Calculated properties

With r2SCAN+U shifted to the HSE06 gap, we obtain for NaMoO5P [C2/c, No. 15] a nc(589 nm) of 0.26, a refractive index along a* (λ = 589 nm) of 1.85 and a refractive index n along [010] at λ = 589 nm of 1.86.

With r2SCAN shifted to the HSE06 gap, we obtain for PbPtS2O8 [C2/m, No. 12] an index of refraction at 589 nm approximately perpendicular to the bc-plane of 1.76, a refractive index n along [010] at λ = 589 nm of 1.83 and a refractive index at 589 nm at 6° to the c axis of 1.87.

With r2SCAN+rVV10 shifted to the HSE06 gap, we obtain for C5H9Br4FeN2 [P2_1, No. 4] a refractive index at 589 nm in a direction 31° from the a axis of 1.85, a refractive index n along [010] at λ = 589 nm of 1.86 and a refractive index at 589 nm at 31° to the c axis of 1.89.

With r2SCAN shifted to the HSE06 gap + spin-orbit coupling, we obtain for NaPb2LaSe4 [P2/m] a refractive index at 589 nm in a direction 49° from the a axis of 3.50, a refractive index n along [010] at λ = 589 nm of 3.63 and a refractive index at 589 nm at 30° to the c axis of 3.84.

Calculations on ScKGe2O6 [C2/c, No. 15] with r2SCAN shifted to the HSE06 gap yield a refractive index at 589 nm at 9° to the c axis of 1.76, a refractive index n along [010] at λ = 589 nm of 1.80 and an index of refraction at 589 nm approximately perpendicular to the bc-plane of 1.81.

With r2SCAN shifted to the HSE06 gap, we obtain for BiTa7O19 [P-6c2] an ordinary-ray index of refraction at a wavelength of 589 nm of 2.28 and a nc(589 nm) of 2.34.

Calculations on NpSr2S4 [Pbam, No. 55] with r2SCAN+rVV10 shifted to the HSE06 gap yield a refractive index along the a axis at 589 nm of 2.27, a refractive index n along [010] at λ = 589 nm of 2.36 and a nc(589 nm) of 2.39.

Calculations on ScKF4 [C2/m, No. 12] with r2SCAN shifted to the HSE06 gap yield a refractive index n along [010] at λ = 589 nm of 1.41, a refractive index at 589 nm at 20° to the c axis of 1.42 and a refractive index at 589 nm in a direction 38° from the a axis of 1.43.

With r2SCAN shifted to the HSE06 gap, we obtain for GaBaLiO3 [Cmcm, No. 63] a refractive index along the a axis at 589 nm of 1.92, a refractive index n along [010] at λ = 589 nm of 1.91 and a nc(589 nm) of 1.94.

Calculations on TlAs4O6I [P6/mmm, No. 191] with r2SCAN+rVV10 shifted to the HSE06 gap yield an ordinary-ray index of refraction at a wavelength of 589 nm of 2.26 and a nc(589 nm) of 2.10.

Calculations on Ni2YbF8 [C2, No. 5] with r2SCAN+U shifted to the HSE06 gap yield a refractive index at 589 nm at 52° to the c axis of 1.69, a refractive index at 589 nm in a direction 35° from the a axis of 2.05 and a refractive index at 589 nm in a direction 40° from the b axis of 2.27.

Calculations on Pb2CuNpO8 [C2/m] with r2SCAN shifted to the HSE06 gap yield a refractive index at 589 nm in a direction 3° from the a axis of 2.41, a refractive index at 589 nm normal to the ab plane of 2.65 and a refractive index n along [010] at λ = 589 nm of 3.91.

Calculations on C18H38N4O8 [P-1, No. 2] with r2SCAN+rVV10 shifted to the HSE06 gap yield a refractive index at 589 nm at 31° to the c axis of 1.54, a refractive index at 589 nm in a direction 44° from the a axis of 1.60 and a refractive index at 589 nm in a direction 46° from the a axis of 1.66.

With r2SCAN+U shifted to the HSE06 gap, we obtain for BiMn2O6 [P-31m] an ordinary-ray index of refraction at a wavelength of 589 nm of 2.96 and a nc(589 nm) of 3.06.

Calculations on Na2CaPuO4 [P2/m] with r2SCAN shifted to the HSE06 gap yield a refractive index at 589 nm in a direction 39° from the a axis of 1.76, a refractive index n along [010] at λ = 589 nm of 1.91 and a refractive index at 589 nm at 20° to the c axis of 1.94.

With r2SCAN+rVV10 shifted to the HSE06 gap, we obtain for C3H5ClCu2N4S [C2/c, No. 15] a refractive index n along [010] at λ = 589 nm of 1.85, a refractive index at 589 nm at 32° to the c axis of 1.95 and a refractive index at 589 nm in a direction 45° from the a axis of 2.00.

Calculations on In2NaKCl8 [I-4, No. 82] with r2SCAN+rVV10 shifted to the HSE06 gap yield an ordinary-ray index of refraction at a wavelength of 589 nm of 1.75 and a nc(589 nm) of 1.73.

Calculations on C14H16N2O [P-1, No. 2] with r2SCAN+rVV10 shifted to the HSE06 gap yield a refractive index at 589 nm in a direction 40° from the a axis of 1.63, a refractive index at 589 nm at 39° to the c axis of 1.80 and a refractive index at 589 nm in a direction 29° from the b axis of 2.36.

With r2SCAN+rVV10 shifted to the HSE06 gap, we obtain for BaSrAsI [R3m] an ordinary-ray index of refraction at a wavelength of 589 nm of 2.85 and a nc(589 nm) of 2.74.

Calculations on K2SeI2Br4 [I4/m] with r2SCAN+rVV10 shifted to the HSE06 gap yield an ordinary-ray index of refraction at a wavelength of 589 nm of 2.66 and a nc(589 nm) of 3.40.

With r2SCAN+U shifted to the HSE06 gap, we obtain for Mn2CaBa4O9 [P321, No. 150] an ordinary-ray index of refraction at a wavelength of 589 nm of 2.12 and a nc(589 nm) of 2.21.

With r2SCAN+U shifted to the HSE06 gap, we obtain for Mn3O4 [C2/m, No. 12] a nc(589 nm) of 2.38, a refractive index n along [010] at λ = 589 nm of 2.42 and a refractive index along a* (λ = 589 nm) of 2.47. When Mn3O4 (hausmannite) is measured, the refractive index is 2.46 (at 671 nm, in the basal plane, Li light). When Mn3O4 (hausmannite, I41/amd) is measured, the refractive index is 2.15 (at 671 nm, along c, natural, Batesville sample).

Calculations on W2GdKO8 [C2/c, No. 15] with r2SCAN shifted to the HSE06 gap yield a refractive index at 589 nm at 31° to the c axis of 2.10, a refractive index at 589 nm in a direction 32° from the a axis of 2.16 and a refractive index n along [010] at λ = 589 nm of 2.18. As measured, W2GdKO8 (C2/c) has a refractive index of 2.02 (at 800 nm).

With r2SCAN+rVV10 shifted to the HSE06 gap, we obtain for C22H28MgN2O10 [P-1, No. 2] a refractive index at 589 nm at 53° to the c axis of 1.48, a refractive index at 589 nm in a direction 23° from the b axis of 1.83 and a refractive index at 589 nm at 39° to the c axis of 2.06.